Computed values

## SrZrO₃ (Pnma, No. 62)
HSE06 results
volume of the unit cell (20 atoms): 275.8 Å³

## CaC2-type BaO₂
MACE-MPA-0 (machine-learned potential) results
unit cell volume (Z = 2): 104.4 Å³

## NaGeAs (P63mc)
r2SCAN results
cell volume: 140.7 Å³
number of atoms in the cell: 6

## LaBeZnH₇ (Cm, No. 8)
r2SCANh results
unit-cell volume (Z = 2): 189.6 Å³